Simulation summary

P2/c ZnWO4(010) on P2/c MgWO4(010) / r2SCAN+rVV10 / work of separation per unit area 1.54 J/m² / minimum distance across the interface d_min 2.14 angstrom / interface dipole potential step ΔV 0.251 eV
Mn5Si3-type Zr5Si3 in P63/mcm / r2SCAN / dν/dP of the highest-wavenumber mode 4.6 cm-1/GPa / γi of the highest-frequency mode 1.66 / minimum phonon Gruneisen parameter with a low-frequency cutoff of 50 cm-1 0.0 / bulk modulus B 132 GPa
tetragonal Ir₄NiCa₂Ge₃ in P4̄m2, no. 115 / r2SCAN / compression modulus 156 GPa
trigonal Sc₂O₂Se in P3̄m1, no. 164 / r2SCAN / density 4.627 g/cc / average nearest-neighbor distance 2.270 angstrom / a-axis lattice constant 3.589 angstrom / lattice parameter c 6.463 angstrom / average Se-site bond length (6 nearest neighbors) 2.817 angstrom
tetragonal Ga₂SbSe₄ in P4/nnc, no. 126, self-trapped electron polaron / r2SCAN+rVV10 / trapping energy E_trap 0.09 eV / trap level below the conduction band edge 0.75 eV / structural distortion energy ΔE_dist 0.66 eV
monoclinic Zr₃N₄ in C2/m, no. 12 / PBEsol (remark: doubtful) / static εr 47.9 [lab value: Zr3N4 (amorphous): static permittivity 36 (film, grown by atomic layer deposition)]
C12H10CuIN6 in P-1 / r2SCAN+rVV10 / Bader partial charge averaged over Cu sites 0.53 e / Bader partial charge averaged over C sites 0.34 e / Bader partial charge averaged over N sites -0.96 e / Bader partial charge averaged over H sites 0.16 e / Bader partial charge averaged over I sites -0.49 e
triclinic TiCuPSe₅ in P1̄, no. 2, Cu on the Ti site (Cu_Ti), Wyckoff 2i, at 0.23 0.5 0.5 in direct coordinates / DD-RSH-CAM (remark: further charges may be stable) / (−/2−) CTL above the VBM 0.48 eV / (−/2−) CTL below the CBM 0.67 eV
PbNi2HfO6 in R3, double counting: following, bands: r2scan, kelvin: 600 / r2SCAN+DMFT at 600 K / share of the density of states projected onto magnetic ions at the poorer gap edge in dynamical mean-field theory (0 if there is no gap or a wide band sets it) 1 %
Cd2TaNbO7 in Cm / SevenNet-0 (machine-learned potential) / polycrystalline shear modulus in the Voigt-Reuss-Hill approximation 22.44 GPa / polycrystalline Young's modulus (Hill) 61.96 GPa / maximum zone-centre vibrational frequency of the computational cell 865.1 cm-1 / mixing energy relative to Cd₂Nb₂O₇ and Cd₂Ta₂O₇ in the C2/m structure 0.194 meV/atom / Poisson's ratio from the Hill-averaged bulk and shear moduli 0.381 / longitudinal sound velocity vl (polycrystalline) 4.532 km/s
CO₂-III in Cmce, no. 64, under an applied pressure of 6 GPa / BEEF-vdW / mh* (harmonic average over directions) 2.483 m_0
Pt9CuAl2 in P4/mmm / r2SCAN / wavelength of the reflectance dip 700 nm / R at the reflectance dip 58 %
KNaMnBr4 in P21/m / HSE06 / calculated band gap 4.64 eV
orthorhombic RuNbO₄ in Cmmm, no. 65, 1/1 SL / SCAN / mean density of states in a window of roughly ±0.4 eV centred on EF 0.626 states/eV per atom
Cu2HgGeSe3S in Cm, holes / r2SCAN + spin-orbit coupling (remark: The undoped crystal's own electrons and holes change the coefficient by 10 μV/K or more up to 10¹⁹ per cm³ at 300 K, up to 10²⁰ at 600 K and up to 10²⁰ at 900 K, and the second set's often at heavier doping and lower temperature too. Those values, of which some even have their sign reversed, hang on the gap, and on giving electrons and holes the same relaxation time. r2SCAN usually makes a gap too narrow. HSE06 gives these bands a gap of 0.58 eV) / 600 K Seebeck coefficient when doped to 1e+18 carriers per cubic centimeter -54 μV K⁻¹ / 600 K Seebeck coefficient when doped to 1e+19 carriers per cubic centimeter 38 μV K⁻¹ / 600 K Seebeck coefficient when doped to 1e+20 carriers per cubic centimeter 241 μV K⁻¹ / 600 K Seebeck coefficient when doped to 1e+21 carriers per cubic centimeter 118 μV K⁻¹
rhombohedral NbLiO₂ in R3m, no. 160, n-type carriers / r2SCAN + spin-orbit coupling / 900 K Seebeck coefficient when doped to 1e+18 carriers per cubic centimeter -862 μV K⁻¹ / 900 K Seebeck coefficient when doped to 1e+19 carriers per cubic centimeter -663 μV K⁻¹ / 900 K Seebeck coefficient when doped to 1e+20 carriers per cubic centimeter -465 μV K⁻¹ / 900 K Seebeck coefficient when doped to 1e+21 carriers per cubic centimeter -268 μV K⁻¹
rhombohedral Sc₈C₃NS₄ in R3̄m, no. 166 / r2SCAN / electronic density of states at the Fermi level N(EF) 0.15 per eV per atom
tetragonal NiCo₃ in P4/mmm, no. 123 / r2SCAN / Bader partial charge averaged over Co sites 0.05 e / Bader partial charge averaged over Ni sites -0.15 e
Ag3Ga in Pmmn / r2SCAN / interband part of Im ε(ω) at a photon energy of 3 eV 8.0 / interband part of Im ε(ω) at a photon energy of 5 eV 4.2
danburite (CaSi₂B₂O₈), Br interstitial (Brᵢ) / r2SCAN, against HSE06's band edges / donor energy level below the bottom of the conduction band 4.65 eV / energy of the defect's acceptor level (E_VBM = 0) 3.02 eV / depth ΔE of the deepest defect level from the closer of Ec and Ev 3.02 eV
EuRu4P12 in Im-3 / r2SCAN / second-order elastic constant C11 298 GPa / second-order elastic constant C12 106 GPa / second-order elastic constant C44 112 GPa
CeCdSn2 in P4/mmm / r2SCAN / magnetic moment per atom 0.00 Bohr magnetons per atom
tetragonal TaGaSr₂O₆ in I4/m, no. 87 / HSE06 / E_f -2.86 eV atom⁻¹
orthorhombic Cd₃MgBa₂Ge₄ in C222, no. 21, (001) in-plane biaxial strain of +0.5% / r2SCAN / minimum optical phonon frequency ω_min at the Γ point (imaginary modes negative) 40.49 cm-1